First-principles data

At the DFT-r2SCAN level, tetragonal CsAuI3 (I4/mmm) shows a conventional cell volume of 856.2 Å³, a number of atoms in the cell of 20 and a volume per atom of 42.81 Å³.

According to DFT-PBEsol, intermetallic Ca2AuZn2 (Immm, no. 71) has a cell volume of 218.1 Å³ and a number of formula units Z of 2.

According to SCAN, aluminum nickel phosphide (AlNiP) (P4/nmm, no. 129) has a unit cell volume of 77.93 Å³ and a number of atoms in the cell of 6.

According to r2SCAN+rVV10, VSn2TaO8 (Immm) has a volume of the unit cell (48 atoms) of 553.1 Å³.

At the DFT-PBEsol level, Zn4MgSe4Te (Cm, no. 8) shows a unit cell volume (20 atoms) of 483.2 Å³.

At the DFT-PBE level, Pb2SSe (R-3m, no. 166) shows a volume of the conventional unit cell (hexagonal axes) of 341.8 Å³ and a number of formula units Z of 3.

At the MACE-MPA-0 (machine-learned potential) level, Ti2NbTa2C5 (R3m) shows a unit cell volume (hexagonal axes, Z = 3) of 325.1 Å³.

According to MACE-MPA-0 (machine-learned potential), dinickel phosphide (Ni2P) (P4_2/mnm, no. 136) has a unit cell volume of 82.03 Å³ and a number of formula units Z of 2.

According to DFT-HSE06, HfAg2Cs2SeS3 (P1, no. 1) has a cell volume of 277.8 Å³ and a number of atoms in the cell of 9.

According to DFT-PBEsol, Al5P4Sb (R3m, no. 160) has a volume of the unit cell (hexagonal axes) of 660.3 Å³, a number of formula units Z of 3 and a volume per atom of 22.01 Å³.

According to PET-OMat-S (machine-learned potential), calcium iron carbide (CaFeC) (P4/nmm, no. 129) has a conventional cell volume (Z = 2) of 98.29 Å³.

According to DFT-HSE06, Y3Zr4O12F (R3) has a conventional cell volume (hexagonal axes) of 729.6 Å³ and a number of formula units Z of 3.

According to DFT-HSE06, TiGeO4 (I-4, no. 82) has a volume of the conventional unit cell (Z = 2) of 256.2 Å³.

According to DFT-HSE06, double perovskite InBa2SbO6 has a conventional cell volume (40 atoms) of 566.4 Å³.

According to DFT-r2SCAN, Ru2NiAl2 (I4mm) has a cell volume V (10 atoms) of 127.9 Å³.

According to DFT-r2SCAN, barium protactinium oxide (Ba5Pa4O15) (P-3c1, no. 165) has a cell volume (Z = 2) of 827.5 Å³ and a volume per atom of 17.24 Å³.